DFT results

Formula & Symmetry & System & Theory & Result \\
\hline
WTa2Si2C5 & R3m, #160 & - & PET-OMAD-S (machine-learned potential) & formation energy 0.2 eV/atom \\
Mg3Ru2PtSn3 & P-62m, #189 & - & r²SCAN & elastic constant (C11) 213 GPa; elastic constant (C12) 85.2 GPa; elastic constant (C13) 81.4 GPa; elastic constant (C33) 150 GPa; elastic constant (C44) 44.8 GPa \\
Ag3GaAl & Cmcm & - & r²SCAN & resistivity times mean free path along worst axis 18.2 ×10⁻¹⁶ Ω m² \\
AuCd2AlSe4 & I-42m & - & HSE & calculated band gap 1.2 eV \\
Ba3ZnIrO6 & C2/c, #15 & 193Ir Mössbauer parameters & r²SCAN & isomer shift against Ir metal (Ir) -0.81 mm/s \\
Cd2HgSSe2 & P3m1, #156 & (11-20) surface plane, film thickness 10.6 Å & HSE & mean distance to the nearest neighbour 2.565 Å; distance between the film's outermost nuclei 9.171 Å; shortest distance between two atoms 2.462 Å \\
BaGa2H2 & P-3m1, #164 & - & HSE06 + SOC & undoped conductivity over relaxation time (a, 300 K) 20 ×10¹⁸ per Ω m s; undoped conductivity over relaxation time (a, 600 K) 23 ×10¹⁸ per Ω m s; undoped conductivity over relaxation time (a, 900 K) 27 ×10¹⁸ per Ω m s; undoped conductivity over relaxation time (c, 300 K) 13 ×10¹⁸ per Ω m s; undoped conductivity over relaxation time (c, 600 K) 14 ×10¹⁸ per Ω m s; undoped conductivity over relaxation time (c, 900 K) 17 ×10¹⁸ per Ω m s \\
CdPtNiZn & I-4m2, #119 & - & GGA-PBEsol & resistivity at 300 K 5 μΩ cm \\